DFT results

crystal	space group	system	functional	remark	result	lab value
As2 S3	P21/m	-	r²SCAN+D4	-	reflectance at 589 nm 49.03 %; refractive index at 193 nm 1.315; extinction coefficient at 193 nm 1.891	As2 S3 (amorphous): refractive index = 2.4356 (at 1600 nm, 298 K)
cubic TiS2	Fd-3m	+3.38% shear deformation between [001] and [110]	SG4	-	reflectance at 589 nm 41.50 %; refractive index at 589 nm 2.260; extinction coefficient at 589 nm 2.197; refractive index at 193 nm 1.178; extinction coefficient at 193 nm 1.939	unstrained TiS2 (P-3m1): refractive index = 3.79 (at 589 nm, only one index listed)
PbTiSe3	Pm-3m	-	TPSS	-	reflectance at 589 nm 50.62 %; refractive index at 589 nm 2.523; extinction coefficient at 589 nm 2.833; refractive index at 193 nm 1.108; extinction coefficient at 193 nm 1.306	-
B3 N2 P1	Fmm2	P = 3 GPa	rev-vdW-DF2	-	reflectance at 589 nm 35.70 %; refractive index at 589 nm 3.955; extinction coefficient at 589 nm 0.227; refractive index at 193 nm 1.766; extinction coefficient at 193 nm 0.798	-
K2 Nb1 O6 Ta1	R3m	superlattice with 1/1 periodicity	PBEsol	doubtful: two programs disagree under PBEsol	reflectance at 589 nm 20.61 %; refractive index at 193 nm 1.126; extinction coefficient at 193 nm 0.685	KTa0.5Nb0.5O3 (alloy): refractive index = 2.275 (film, at 488 nm)
ZrHfO4	I41/a	-	HSE06+BSE	doubtful: a label or description may not fit the structure that was computed	reflectance at 589 nm 15.06 %; refractive index at 589 nm 2.268	-
Cu1 Rh2 Ti2 Zn1	C2/m	-	PBEsol	-	reflectance at 589 nm 51.23 %; extinction coefficient at 589 nm 2.912; refractive index at 193 nm 0.913; extinction coefficient at 193 nm 2.019	-
Co4 N1	Pm-3m	P = 12 GPa	r2SCAN	-	reflectance at 589 nm 55.64 %; refractive index at 589 nm 2.495; extinction coefficient at 589 nm 3.207; refractive index at 193 nm 1.464; extinction coefficient at 193 nm 1.897	-
Cd3 Se4 Zn1	Amm2	-	PBEsol	doubtful: the k-mesh, or the interpolation on it, may be too coarse	reflectance at 589 nm 24.13 %; refractive index at 589 nm 2.889; extinction coefficient at 589 nm 0.329	-
Nb1 S3 Se3 Sn2	R3	P = 2 GPa	rev-vdW-DF2	-	reflectance at 589 nm 35.67 %; refractive index at 589 nm 3.124; extinction coefficient at 589 nm 1.555; refractive index at 193 nm 1.559; extinction coefficient at 193 nm 2.383	-
Cd1 Pb1 Se1 Te1	P4/nmm	-	PBEsol+D3(BJ)	doubtful: the result may owe much to the strain of another method's geometry	reflectance at 589 nm 61.09 %; refractive index at 589 nm 4.869; extinction coefficient at 589 nm 3.952	-
Cd2 Mg1 O5 Zn2	I-4m2	under biaxial strain of +0.8% in the (001) plane	HSE06	-	reflectance at 589 nm 16.15 %; refractive index at 589 nm 2.332; extinction coefficient at 589 nm 0.149; refractive index at 193 nm 1.893; extinction coefficient at 193 nm 0.409	-
Lu1 P5 Y4	I4/m	-	OFR2	-	reflectance at 589 nm 36.92 %; refractive index at 589 nm 3.224; extinction coefficient at 589 nm 1.613; refractive index at 193 nm 1.937; extinction coefficient at 193 nm 2.224	-
TaCu	Pm-3m	-	AM05	-	reflectance at 589 nm 57.57 %; refractive index at 589 nm 2.971; extinction coefficient at 589 nm 3.498; refractive index at 193 nm 1.640; extinction coefficient at 193 nm 2.238	-